DFT results

Mo2C/BP(110) was studied in r2SCAN with HSE06 band edges (remark: this method failed a lab check: a barrier's change between two contacts on one III–V crystal; this method failed a lab check: a barrier's change between two nitrides or other such compounds on Si or Ge), where its Schottky barrier height for electrons equals 0.98 eV and its Schottky barrier height for holes equals 0.96 eV.
Within r2SCAN+rVV10 with HSE06 band edges, ScPt(110) (Pm-3m) on top of MoSe2(0001) (P63/mmc) (remark: this method failed a lab check: a barrier's change between two metals on one substrate) is found to have a Schottky barrier height for electrons of 0.424 eV and a Schottky barrier height for holes of 0.978 eV.
Within r2SCAN+rVV10 with HSE06 band edges, I-4 Ni3P(110) on P-3m1 BaMg2Bi2(0001) (remark: this method failed a lab check: a barrier's change between two metals on one substrate) is found to have a Schottky barrier height for electrons of 0.385 eV.
Mg/CdSe(10-10) was studied in r2SCAN with HSE06 band edges (remark: this method failed a lab check: a barrier's change between two contacts on one III–V crystal; this method failed a lab check: a barrier's change between two nitrides or other such compounds on Si or Ge), where its Schottky barrier height for electrons equals -0.357 eV and its Schottky barrier height for holes equals 1.77 eV.
Within r2SCAN+rVV10 with HSE06 band edges, Gd2BiO2(101) (I4/mmm) on top of AlN(11-20) (P63mc) (remark: this method failed a lab check: a barrier's change between two metals on one substrate; 4f levels left out) is found to have a Schottky barrier height for electrons of 2.56 eV and a Schottky barrier height for holes of 3.08 eV.
P4/mcc TaTe4(100) on P63/m AcBr3(11-20) was studied in r2SCAN+rVV10 with HSE06 band edges (remark: this method failed a lab check: a barrier's change between two metals on one substrate), where its Schottky barrier height for electrons equals 1.88 eV and its Schottky barrier height for holes equals 3.05 eV.
Within r2SCAN with HSE06 band edges, V3Sb/O-terminated diamond(001) (remark: this method failed its lab check) is found to have a Schottky barrier height for electrons of 2.54 eV and a Schottky barrier height for holes of 2.76 eV.
Within r2SCAN with HSE06 band edges, Mo/6H-SiC(000-1) (remark: this method failed its lab check) is found to have a Schottky barrier height for electrons of 0.85 eV and a Schottky barrier height for holes of 2.06 eV. When Mo on SiC (6H) is measured, the Schottky barrier for electrons is 0.7 eV (300 K, n-type, C-V) and the Schottky barrier for holes is 1.6 eV (300 K, p-type, I-V).
Within r2SCAN with HSE06 band edges, V5Si3/Si(110), with segregated In (remark: this method failed its lab check) is found to have a Schottky barrier height for electrons of 0.57 eV and a Schottky barrier height for holes of 0.55 eV.
Within r2SCAN+rVV10 with HSE06 band edges, Fm-3m Au(110) on Fd-3m MgAl2O4(110) (remark: this method failed a lab check: a barrier's change between two metals on one substrate) is found to have a Schottky barrier height for electrons of 3.99 eV and a Schottky barrier height for holes of 3.28 eV.
Within r2SCAN with HSE06 band edges, Ti5Sn3 on Ga2AsP(110) (remark: this method failed its lab check) is found to have a Schottky barrier height for electrons of 0.94 eV and a Schottky barrier height for holes of 0.87 eV.
Cr3Si/3C-SiC(110) was studied in r2SCAN with HSE06 band edges (remark: this method failed its lab check), where its Schottky barrier height for electrons equals 0.86 eV and its Schottky barrier height for holes equals 1.36 eV.
Hf3Rh5 on Si(001) was studied in r2SCAN with HSE06 band edges (remark: this method failed its lab check), where its Schottky barrier height for electrons equals 0.57 eV and its Schottky barrier height for holes equals 0.55 eV.
P63/mmc Zr3Al3C5(0001) on Pnma SrIn2O4(100) was studied in r2SCAN+rVV10 with HSE06 band edges (remark: this method failed a lab check: a barrier's change between two metals on one substrate), where its Schottky barrier height for electrons equals -0.34 eV and its Schottky barrier height for holes equals 3.82 eV.
the TiN(001)–LaInO3(001) (orthorhombic perovskite structure) interface was studied in r2SCAN+rVV10 with HSE06 band edges, where its Schottky barrier height for electrons equals 0.73 eV.
Within r2SCAN+rVV10 with HSE06 band edges, MoSi2N4 monolayer supported on CoSi2(110) (remark: this method failed a lab check: a barrier's change between two contacts, against spectra) is found to have a Schottky barrier height for electrons of 1.16 eV and a Schottky barrier height for holes of 1.22 eV.
Within r2SCAN with HSE06 band edges, YRh5/AlN(0001) (remark: this method failed its lab check) is found to have a Schottky barrier height for electrons of 3.02 eV and a Schottky barrier height for holes of 2.58 eV.
Within r2SCAN+rVV10 with HSE06 band edges, Ag(001) on Si-ended La2SiO5(010) (X1 oxyorthosilicate structure) is found to have a Schottky barrier height for electrons of 2.16 eV.
Within r2SCAN+rVV10 with HSE06 band edges, Cu3Sn(001) (Pmmn) on top of PtP2(100) (Pa-3) (remark: this method failed a lab check: a barrier's change between two metals on one substrate) is found to have a Schottky barrier height for electrons of 0.882 eV and a Schottky barrier height for holes of 0.875 eV.
Within r2SCAN+rVV10 with HSE06 band edges, the Pb(111)–Ca-terminated CaZrO3(010) (orthorhombic perovskite structure) interface is found to have a Schottky barrier height for electrons of 2.35 eV.
Within r2SCAN with HSE06 band edges, Sc5Si3/SiGe(001) is found to have a Schottky barrier height for electrons of 0.35 eV and a Schottky barrier height for holes of 0.69 eV.
Ta2AlC(0001) (P63/mmc) on top of Li3Sb(110) (Fm-3m), fit 3 was studied in r2SCAN+rVV10 with HSE06 band edges (remark: this method failed a lab check: a barrier's change between two metals on one substrate), where its Schottky barrier height for electrons equals 0.0815 eV and its Schottky barrier height for holes equals 0.947 eV.
Within r2SCAN+rVV10 with HSE06 band edges, monolayer SnS on Tl(0001) (remark: this method failed a lab check: a barrier's change between two contacts, against spectra) is found to have a Schottky barrier height for electrons of 0.635 eV and a Schottky barrier height for holes of 1.503 eV.
Within r2SCAN+rVV10 with HSE06 band edges, the Rh(001)–TeO2(100) (paratellurite structure) interface is found to have a Schottky barrier height for electrons of 2.15 eV.